intermetallic IrRh3Cu (Cm) by DFT (PBEsol) => bulk modulus B 285 GPa
intermetallic V5Mo4Al (P4/mmm) by DFT (r2SCAN) => ρλ along the worst axis 45.5 ×10⁻¹⁶ Ω m²